orthorhombic AgMg4Ba [#51]; DFT-r2SCAN; resistivity at 300 K of a square wire 8 nm wide in r2SCAN, with any correction for spin-orbit coupling 29.0 μΩ cm; Drude lifetime of the electrons at 300 K 9.9 fs; phonon-limited resistivity at 77 K by Ziman's formula in r2SCAN, with any correction for spin-orbit coupling 5.51 μΩ cm; plasma energy in r2SCAN 4.05 eV; rise of the phonon-limited resistivity with temperature at 300 K in r2SCAN, with any correction for spin-orbit coupling 0.354 % per K; ratio of the highest to the lowest resistivity by direction in r2SCAN, with any correction for spin-orbit coupling 4.08
tetragonal MoSc [#129]; DFT-r2SCAN; resistivity at 300 K of a square wire 8 nm wide in r2SCAN, with any correction for spin-orbit coupling 28.1 μΩ cm; Drude lifetime of the electrons at 300 K in r2SCAN, with any correction for spin-orbit coupling 17.3 fs; phonon-limited resistivity at 77 K by Ziman's formula 2.42 μΩ cm; plasma energy in r2SCAN, with any correction for spin-orbit coupling 3.86 eV; rise of the phonon-limited resistivity with temperature at 300 K in r2SCAN, with any correction for spin-orbit coupling 0.374 % per K; ratio of the highest to the lowest resistivity by direction in r2SCAN, with any correction for spin-orbit coupling 2.77
orthorhombic NiP2 [#58], spin-orbit: if heavy; DFT-r2SCAN; resistivity at 300 K of a square wire 8 nm wide in r2SCAN, with any correction for spin-orbit coupling 46.2 μΩ cm
orthorhombic AlZn2Cu7 [#38]; DFT-r2SCAN; resistivity at 300 K of a square wire 8 nm wide in r2SCAN, with any correction for spin-orbit coupling 11.4 μΩ cm; Drude lifetime of the electrons at 300 K in r2SCAN, with any correction for spin-orbit coupling 17.3 fs; phonon-limited resistivity at 77 K by Ziman's formula in r2SCAN, with any correction for spin-orbit coupling 0.67 μΩ cm; plasma energy in r2SCAN, with any correction for spin-orbit coupling 8.00 eV; rise of the phonon-limited resistivity with temperature at 300 K in r2SCAN, with any correction for spin-orbit coupling 0.364 % per K; ratio of the highest to the lowest resistivity by direction in r2SCAN, with any correction for spin-orbit coupling 1.91
tetragonal Nb9O8N [#123], spin-orbit: if heavy; DFT-r2SCAN; resistivity at 300 K of a square wire 8 nm wide in r2SCAN, with any correction for spin-orbit coupling 42.1 μΩ cm